the Bethe-Salpeter equation (on r2SCAN's bands) run on Sr2Si5N8 (space group Pmn21) finished: binding energy of the lowest singlet exciton by the Bethe-Salpeter equation = 0.523 eV, height of the lowest singlet exciton above the lowest triplet = 68.2 meV, best-polarised oscillator strength of the first bright exciton = 0.6 per nm³, total oscillator strength of the first bright exciton = 0.19 per nm³, separation of the lowest singlet from the first that isn't dark = 0.000 meV, height of the first bright exciton above the lowest singlet = 478 meV